Simulation summary

Formula & Symmetry & Case & Method & Remark & Result \\
\hline
Li2BaCaSb2 & P-3m1 & - & PET-OMAD-S+D3(BJ) (machine-learned potential) & - & minimum optical phonon frequency ω$_{min}$ at the Γ point (imaginary modes negative) 81.90 1/cm \\
ilmenite-type zinc metastannate & - & - & DFT-r2SCAN & - & hole Fröhlich mass 3.6 m_e; Fröhlich effective mass for electrons 0.23 m_e \\
P63/mmc Ti(10-11) on Imma Zn2SnO4(101) [spinel (111)] & - & - & r2SCAN+rVV10 with HSE06 band edges & this method failed a lab check: a barrier's change between two metals on one substrate & electron injection barrier -0.32 eV; hole injection barrier 3.14 eV \\
Ag$_3$Sb & Pmmn, no. 59 & - & DFT-r2SCAN & - & 11 component of the elastic stiffness tensor in Voigt notation 114 GPa; 12 component of the elastic stiffness tensor in Voigt notation 72.2 GPa; 13 component of the elastic stiffness tensor in Voigt notation 74.4 GPa; 22 component of the elastic stiffness tensor in Voigt notation 115 GPa; 23 component of the elastic stiffness tensor in Voigt notation 66.6 GPa; 33 component of the elastic stiffness tensor in Voigt notation 101 GPa \\
Ca$_2$VO$_4$Cl & Pbcm, no. 57 & v$_\text{Cl}$, in the growth that favours it most & r2SCAN with HSE06 band edges & further charges may be stable & formation energy at the VBM for charge state +1 -3.13 eV; formation energy at the VBM for charge state 0 0.32 eV \\
lithium tungsten oxide-IV & - & - & DFT-r2SCAN & - & effective electron mass in the c direction 4.3 m_e; electron effective mass along b 4.8 m_e \\
LaAgAl4Ge2 & R-3m & - & DFT-r2SCAN & - & ρλ product along the least favorable axis 99.6 ×10⁻¹⁶ Ω m² \\
HfAuIn & F$\bar{4}$3m, no. 216 & - & DFT-r2SCAN & - & 11 component of the elastic stiffness tensor in Voigt notation 186 GPa; 12 component of the elastic stiffness tensor in Voigt notation 94.9 GPa; 44 component of the elastic stiffness tensor in Voigt notation 71.5 GPa \\